Simulation summary

At the r2SCAN level, Mg₂Co₃Sn (space group P6₃/mmc) shows a net moment of 0.77 μB per atom.
According to r2SCAN, MgTaCo4Ga2 (space group P4/mmm) (+2.25% uniaxial strain along [110], other dimensions held) has a mean distance to the nearest neighbour of 2.545 Å, a shortest distance from Mg to its first shell of neighbours of 2.566 Å and a longest distance from Mg to its first shell of neighbours of 2.566 Å.
At the PET-OMat-S (machine-learned potential) level, InGa4AsP4 (space group R3m) shows an energy of formation of -0.34 eV per atom.
According to r2SCAN, a (311)-oriented Pd₃CuGa surface (space group Cmmm) has a work function of 4.67 eV.
According to r2SCAN, Ba₆AgAu₂ (space group Pnnm) has a mean Bader charge (Ba) of 0.87 e, a mean Bader charge (Ag) of -1.59 e and a mean Bader charge (Au) of -1.81 e.
At the MACE-MPA-0 (machine-learned potential) level, Y₄AuHg (space group P4/mmm) (constrained to the Y₄AuZn lattice) shows a shear modulus (Hill average) of 23.11 GPa, a Young's modulus (Hill average) of 61.41 GPa, an elastic constant C11 of 89.96 GPa, an elastic constant C12 of 41.16 GPa, an elastic constant C13 of 51.51 GPa and an elastic constant C33 of 69.96 GPa.
According to r2SCAN+SOC, n-type conduction in K₂ScSi₄O₁₀F (space group I4/m) has a Seebeck coefficient at 300 K (doping 1e+18 per cm³) of -413 μV/K, a Seebeck coefficient at 300 K (doping 1e+19 per cm³) of -222 μV/K, a Seebeck coefficient at 300 K (doping 1e+20 per cm³) of -75 μV/K and a Seebeck coefficient at 300 K (doping 1e+21 per cm³) of -26 μV/K.
According to r2SCAN+rVV10 with HSE06 band edges, AlAs(110) (F4̄3m)/Sr₃SiO(001) (Pnma), fit 2 has a valence offset (film less substrate) of -1.44 eV and a conduction offset (film less substrate) of -0.140 eV.
According to HSE06, Sr2NbMoO6 (space group P21/c) has a calculated band gap of 1.12 eV.
According to r2SCAN+SOC, electrons in Ag8Te3Se (space group P1) (remark: The undoped crystal's own electrons and holes change the coefficient by 10 μV/K or more up to 10¹⁹ per cm³ at 600 K and up to 10¹⁹ at 900 K, and the second set's often at heavier doping and lower temperature too. Those values hang on the gap, and on giving electrons and holes the same relaxation time. r2SCAN usually makes a gap too narrow. HSE06 gives these bands a gap of 0.56 eV) has a highest power factor over relaxation time (with a coefficient of at least 100 microvolt per K, 900 K) of 8.9 ×10¹⁰ W/(m K² s).
At the r2SCAN level, AuGaSiF₆ (space group P2) shows a net moment of 0.00 μB per atom.
According to LDA, Ba₂SrCu₆Al₃ (space group C2/m) (remark: doubtful: the k-mesh, or the interpolation on it, may be too coarse) has a density of states within about 0.4 eV of the Fermi level of 0.588 states/eV per atom.
According to r2SCAN, ScIrAl (space group Pnma) has a nearest neighbours (Ir–Al) of 2.49 Å and a nearest neighbours (Sc–Ir) of 2.77 Å.
At the r2SCAN+rVV10 shifted to the HSE06 gap level, Sr₅Bi₃H (space group I4/mcm) shows a refractive index at 589 nm (across c) of 3.75 and a refractive index at 589 nm (along c) of 4.09.
According to r2SCAN+rVV10 shifted to the HSE06 gap, TaIrS₄ (space group Pmn2₁) has a refractive index at 589 nm (along a) of 2.77, a refractive index at 589 nm (along b) of 3.75 and a refractive index at 589 nm (along c) of 3.02.
At the r2SCAN level, Mo₃PdSe₈ (space group R3̄) (remark: without LO-TO splitting) shows a top optical phonon of 217 cm⁻¹.
According to r2SCAN+SOC, CuMgMn₃O₈ (space group C2/m) has an orbital moments (spins along [0.19 0 1], Cu) of 0.028 μB and an orbital moments (spins along b, Cu) of 0.029 μB.
According to r2SCAN+rVV10, MgBeTe2 (space group Pmn21) has an elastic constant (C44) of 30.4 GPa, an elastic constant (C55) of 28.2 GPa and an elastic constant (C66) of 14.1 GPa.
According to r2SCAN+rVV10, C₅H₈ClNO₃ (space group P2₁2₁2₁) has a distance to the next valence band of 0.00 eV.
According to r2SCAN, Li₄ZrF₈ (space group Pnma) has a nearest neighbours (Li–F) of 1.92 Å and a nearest neighbours (Zr–F) of 2.03 Å.
At the r2SCAN level, La₂YAu₂ (space group P4/mbm) shows a states at the Fermi level per eV per atom of its element (La 5d) of 1.23, a states at the Fermi level per eV per atom of its element (La 4f) of 0.15, a states at the Fermi level per eV per atom of its element (Y 4d) of 1.19 and a states at the Fermi level per eV per atom of its element (Au 5d) of 0.059.
At the r2SCAN level, Ag2ZnGeSe4 (space group I-4) shows a volume of 24.8 Å³ per atom.
At the r2SCAN+rVV10 level, K₃YAc₂Se₆ (space group C2/m) shows a field gradient Vzz (Y) of 2.50 ×10²¹ V/m², a field gradient's asymmetry (Y) of 0.33, a field gradient Vzz (Ac) of 9.89 ×10²¹ V/m² and a field gradient's asymmetry (Ac) of 0.53.
At the r2SCAN+SOC level, n-type conduction in AgMg₂AlS₄ (space group I4̄2m) shows a highest power factor over relaxation time (300 K) of 2.1 ×10¹⁰ W/(m K² s), a highest power factor over relaxation time (600 K) of 6.3 ×10¹⁰ W/(m K² s) and a highest power factor over relaxation time (900 K) of 15 ×10¹⁰ W/(m K² s).